Simulation summary

* Ni2PdF6 (No. 136): r2SCAN meta-GGA crystallographic density Dx 5.20 g/cm3, energy above the lowest-energy combination of other phases 13 meV per atom, cohesive energy per atom 4.04 eV/atom